Calculated properties

[HSE06] InPS4 (I-4), As on S's site: (+/0) charge transition level above the VBM = 0.92 eV, (+/0) charge transition level below the CBM = 2.58 eV, (0/-) charge transition level above the VBM = 1.95 eV, (0/-) charge transition level below the CBM = 1.55 eV
[r2SCAN with HSE06 band edges] RbZn2(HPO4)(PO4) (P-1), interstitial Zn (remark: further charges may be stable): (2+/0) charge transition level above the VBM = 2.97 eV, (2+/0) charge transition level below the CBM = 2.99 eV
[HSE06] Ga₄SnS₇ (Pc), Ga on the Sn site: (+/-) charge transition level above the VBM = 1.55 eV, (+/-) charge transition level below the CBM = 1.69 eV
[DD-RSH-CAM] anti-bixbyite magnesium nitride, substitutional O on the N site, Wyckoff position 24d at (0.28, 0, 0.25) (remark: further charges may be stable): (+/0) charge transition level above the VBM = 3.31 eV, (+/0) charge transition level below the CBM = 0.03 eV
[HSE06] rubidium dihydrogen phosphite (P2₁/c), substitutional Sr on the Rb site, 4e (0.05, 0.02, 0.23): (+/-) charge transition level above the VBM = 6.00 eV, (+/-) charge transition level below the CBM = 2.10 eV
[HSE06] KNdS₂ (R3̄m), K interstitial (remark: 4f levels left out): (+/0) charge transition level above the VBM = 3.07 eV, (+/0) charge transition level below the CBM = 0.06 eV
[HSE06] Sr2MgSb2 (Cmc21), Li on Sr's site, site 4a at 0 0.03 0: (0/-) charge transition level above the VBM = 0.05 eV, (0/-) charge transition level below the CBM = 1.32 eV
[r2SCAN+rVV10 with HSE06 band edges] Mg₂CdZnSe₄ (I4̄2m), substitutional Al on the Mg site: (+/0) charge transition level above the VBM = 2.68 eV, (+/0) charge transition level below the CBM = 0.04 eV
[r2SCAN with HSE06 band edges] Ba2InNbO6 (Fm-3m), O vacancy (remark: further charges may be stable): (0/-) charge transition level above the VBM = 4.42 eV
[DD-RSH-CAM] Tm₆UO₁₂ (R3̄), substitutional Nb on the U site (remark: 4f levels left out): (+/0) charge transition level above the VBM = 1.77 eV, (+/0) charge transition level below the CBM = 3.53 eV, (0/-) charge transition level above the VBM = 1.89 eV, (0/-) charge transition level below the CBM = 3.40 eV
[r²SCAN] monoclinic ZrO2 (P21/c), vacancy of O next to interstitial H (remark: the atom fills the vacancy): (3+/+) charge transition level above the VBM = 1.62 eV, (+/0) charge transition level above the VBM = 4.07 eV, (0/-) charge transition level above the VBM = 4.27 eV
[r2SCAN with HSE06 band edges] zinc-blende GaAs (F-43m), interstitial P: (0/-) charge transition level above the VBM = 0.97 eV, (0/-) charge transition level below the CBM = 0.38 eV